Task: estimate the r2SCAN result for the (10-11) surface of Li2MoO4 (R-3) (ending in O over Li, Mo, O, Li (out of LiO) and 2 O, from the bulk band edges).
Answer: surface ionization energy 8.36 eV

Q: What does r2SCAN+U give for CsMo2O2(PO4)(P2O7) (P2/c)?
A: The EFG Vzz (Cs) is -6.04 ×10²¹ V/m², the EFG asymmetry parameter η at the Cs site is 0.21, the Cs quadrupolar coupling constant CQ (absolute value) is 0.501 MHz, the highest nuclear quadrupole resonance frequency of cesium is 0.107 MHz, the EFG Vzz (Mo) is 4.08 ×10²¹ V/m² and the EFG asymmetry parameter η at the Mo site is 0.56.

Task: estimate the r2SCAN+U result for spiroffite-type Co2Te3O8.
Answer: F_vib(50 K) 62 meV per atom, F_vib(100 K) 60 meV per atom, F_vib(200 K) 49 meV per atom, F_vib(298 K) 30 meV per atom, F_vib(600 K) -65 meV per atom and F_vib(1000 K) -246 meV per atom

Q: What does a dielectric-dependent hybrid+SOC give for Sr0.5Pb0.5SnO3/Ba0.5Pb0.5SnO3 on KTaO3(001)?
A: The VBO (first layer relative to the second layer) is 0.371 eV, the theoretical band gap of the first layer is 3.373 eV and the theoretical band gap of the second layer is 3.159 eV.

Task: estimate the r2SCAN result for tetragonal potassium tetrafluoroaurate (I4/mcm).
Answer: √⟨u²⟩ per Cartesian component for K at 298 K 0.142 Å, √⟨u²⟩ per Cartesian component for Au at 298 K 0.124 Å and √⟨u²⟩ per Cartesian component for F at 298 K 0.175 Å

Q: What does EDIP (force field) give for open-framework silicon (Si24) (+1% (010) biaxial strain)?
A: The lowest optical-branch frequency at the BZ center (negative for an imaginary mode) is 20.93 cm-1.

Task: estimate the r2SCAN result for orthorhombic La6AuZn5 (Immm).
Answer: La-5d N(EF) per eV per La atom 1.43, La-4f N(EF) per eV per La atom 0.13, Au-5d N(EF) per eV per Au atom 0.14 and Zn-3d N(EF) per eV per Zn atom 0.021

Task: estimate the HSE06+D3(BJ) result for monoclinic C10Br8 (P21/c).
Answer: me* 1.63 m_0

Q: What does r2SCAN give for orthorhombic InGa2 (Imma)?
A: The imaginary part of the interband dielectric function at 0.5 eV is 154, the imaginary part of the interband dielectric function at 0.75 eV is 123, the imaginary part of the interband dielectric function at 1 eV is 90, the imaginary part of the interband dielectric function at 1.25 eV is 71, the imaginary part of the interband dielectric function at 1.5 eV is 49 and the imaginary part of the interband dielectric function at 2 eV is 26.

Q: What does rev-vdW-DF2 give for orthorhombic Rb4Sr3Bi(CO3)4SF3 (Pmm2)?
A: The volume is 17.4 Å3/atom.

Task: estimate the r2SCAN+D3(BJ) result for monoclinic ordered CaAl0.5Ga0.5SbO5 (C2).
Answer: me* 0.39 m_0

Task: estimate the r2SCAN+SOC result for free carriers (electrons) in tetragonal ordered Mg0.5Hg0.5Te (I-42d).
Answer: thermopower at 900 K for a doping level of 1e+18 cm⁻³ -385 μV/K, thermopower at 900 K for a doping level of 1e+19 cm⁻³ -202 μV/K and thermopower at 900 K for a doping level of 1e+20 cm⁻³ -91 μV/K